With DFT (r2SCAN), we obtain for orthorhombic barium lanthanum silicide (BaLaSi) (#62) an energy above hull of 49 meV/atom, a cohesive energy of 4.05 eV/atom, a states at Fermi level of 0.52 per eV per atom, an unenhanced Sommerfeld coefficient of 3.66 mJ/(mol K²) and a density of 4.97 g/cm³.
With DFT (r2SCAN), we obtain for tetragonal Y-Rh-Zn-In compound Y2Rh5Zn2In (#127) an energy above hull of 34 meV/atom, a cohesive energy of 4.74 eV/atom, a states at Fermi level of 0.56 per eV per atom, an unenhanced Sommerfeld coefficient of 13.2 mJ/(mol K²) and a density of 9.25 g/cm³.
Calculations on cubic La-Zr-Mn compound LaZrMn4 (#216) (1 + 1 superlattice) with PBEsol+DMFT yield an electronic heat capacity coefficient γ of 98.76 mJ/(mol K²).
Calculations on orthorhombic La-Ni-Ga compound LaNiGa (#62) with DFT (r2SCAN) yield an energy above hull of 41 meV/atom, a cohesive energy of 4.38 eV/atom, a states at Fermi level of 0.62 per eV per atom, an unenhanced Sommerfeld coefficient of 4.38 mJ/(mol K²) and a density of 7.56 g/cm³.
With DFT (r2SCAN), we obtain for Sr2Ag3ZnGe4 (P-4m2) an energy above hull of 72 meV/atom, a cohesive energy of 3.23 eV/atom, a states at Fermi level of 0.34 per eV per atom, an unenhanced Sommerfeld coefficient of 8.1 mJ/(mol K²) and a density of 6.63 g/cm³.
Calculations on hexagonal lanthanum rhodium phosphide (LaRhP) (#194) with PBEsol+DMFT yield an electronic heat capacity coefficient γ of 5.397 mJ/(mol K²).
With r2SCAN, quasi-harmonic to first order, at constant pressure, with the electrons' part, if any, we obtain for trigonal lanthanum magnesium phosphide (LaMg2P2) (#164) a heat capacity at constant pressure at 300 K by r2SCAN of 115.5 J/(mol K).
With DFT (r2SCAN), we obtain for Au2TiIn (Fm-3m) an energy above hull of 79 meV/atom, a cohesive energy of 3.82 eV/atom, a states at Fermi level of 0.38 per eV per atom, an unenhanced Sommerfeld coefficient of 3.56 mJ/(mol K²), a density of 12.78 g/cm³ and a formation energy with spin-orbit coupling of -0.359 eV/atom.
Calculations on trigonal V4As2CN (#164) (on the lattice of V4Au2CN) with PBEsol+DMFT yield an electronic heat capacity coefficient γ of 28.504 mJ/(mol K²).
With r2SCAN, harmonic, at constant volume, we obtain for tetragonal sodium tantalum nitride (NaTaN2) (#122) a harmonic heat capacity at 298 K by r2SCAN of 76.4 J/(mol K).
Calculations on monoclinic La-Ga compound La5Ga2 (#15) with DFT (r2SCAN) yield an energy above hull of 44 meV/atom, a cohesive energy of 4.01 eV/atom, a states at Fermi level of 0.87 per eV per atom, an unenhanced Sommerfeld coefficient of 14.42 mJ/(mol K²) and a density of 5.96 g/cm³.
With DFT (r2SCAN), we obtain for hexagonal gallium titanium nitride (GaTi3N2) (#194) an energy above hull of 21 meV/atom, a cohesive energy of 5.93 eV/atom, a states at Fermi level of 0.58 per eV per atom, an unenhanced Sommerfeld coefficient of 8.16 mJ/(mol K²) and a density of 5.68 g/cm³.
Calculations on Hf5Fe4Ge (P4/mmm) with PBEsol+DMFT yield an electronic heat capacity coefficient γ of 14.33 mJ/(mol K²).
Calculations on VSe2 (P63/mmc) with r2SCAN+rVV10 yield an energy above hull of 10 meV/atom, a cohesive energy of 4.29 eV/atom, a states at Fermi level of 0.22 per eV per atom, an unenhanced Sommerfeld coefficient of 1.59 mJ/(mol K²) and a density of 5.64 g/cm³.
With DFT (r2SCAN), we obtain for tetragonal barium holmium palladium oxide (BaHo2PdO5) (#127) a vibrational entropy (50 K) of 18.9 J/(mol K), a vibrational entropy (100 K) of 68.4 J/(mol K), a vibrational entropy (200 K) of 159.3 J/(mol K), a vibrational entropy (298 K) of 228.6 J/(mol K), a vibrational entropy (600 K) of 369.9 J/(mol K) and a vibrational entropy (1000 K) of 480.6 J/(mol K).
With PBEsol+DMFT, we obtain for Co2Pt5Ni5 (C2/m) an electronic heat capacity coefficient γ of 182.9 mJ/(mol K²).
Calculations on orthorhombic Sr-Ga-Sn-Bi compound Sr2GaSnBi (#59) with r2SCAN+rVV10 yield an energy above hull of 67 meV/atom, a cohesive energy of 3.33 eV/atom, a states at Fermi level of 0.20 per eV per atom, an unenhanced Sommerfeld coefficient of 2.30 mJ/(mol K²), a density of 5.78 g/cm³ and a formation energy with spin-orbit coupling of -0.736 eV/atom.
Calculations on monoclinic vanadium chromium boride (V11CrB8) (#10) with DFT (r2SCAN) yield an energy above hull of 3 meV/atom, a cohesive energy of 6.00 eV/atom, a states at Fermi level of 0.24 per eV per atom, an unenhanced Sommerfeld coefficient of 11.6 mJ/(mol K²) and a density of 6.00 g/cm³.
With PBEsol+DMFT at 600 K with a fixed double counting, paramagnetic, we obtain for hexagonal chromium gallium carbide (#194) (double counting: fixed, bands: pbesol, kelvin: 600) a paramagnet's gap by DMFT of 0.0 eV, a mass enhancement by DMFT of 1.63, an electronic heat capacity coefficient γ by DMFT, per formula unit of 15.3 mJ/(mol K²), a paramagnet's largest lasting local moment along one axis by DMFT of 0.64 μB and a largest instantaneous local moment along one axis by DMFT of 2.08 μB. Experiment gives Cr2GaC (Cr2AlC type, P63/mmc) a band gap of 0 eV (a metal, no gap) and a Sommerfeld coefficient of 20.248 mJ/(mol K²) (specific heat).
With DFT (r2SCAN), we obtain for tetragonal LaCuSbO (#129) an energy above hull of 17 meV/atom, a cohesive energy of 5.14 eV/atom, a states at Fermi level of 0.34 per eV per atom, an unenhanced Sommerfeld coefficient of 3.20 mJ/(mol K²), a density of 6.87 g/cm³ and a formation energy with spin-orbit coupling of -1.842 eV/atom.
With r2SCAN, quasi-harmonic to first order, at constant pressure, with the electrons' part, if any, we obtain for monoclinic rhodium diarsenide (RhAs2) (#14) a heat capacity at constant pressure at 300 K by r2SCAN of 69.6 J/(mol K).
Calculations on CrV2ZnN (P4/mmm) (on the lattice of CrFe2ZnN) with PBEsol+DMFT yield an electronic heat capacity coefficient γ of 23.155 mJ/(mol K²).
With DFT (r2SCAN), we obtain for hexagonal Sc-Ni-Cu-Zn compound Sc3NiCu2Zn3 (#189) an energy above hull of 26 meV/atom, a cohesive energy of 3.57 eV/atom, a states at Fermi level of 0.76 per eV per atom, an unenhanced Sommerfeld coefficient of 16.02 mJ/(mol K²) and a density of 6.01 g/cm³.
With r2SCAN+U, we obtain for orthorhombic nickel uranium oxide (NiUO4) (#74) an isochoric heat capacity (50 K) of 19.2 J/(mol K), an isochoric heat capacity (100 K) of 52.8 J/(mol K), an isochoric heat capacity (200 K) of 98.4 J/(mol K), an isochoric heat capacity (298 K) of 119.4 J/(mol K), an isochoric heat capacity (600 K) of 140.4 J/(mol K) and an isochoric heat capacity (1000 K) of 146.4 J/(mol K).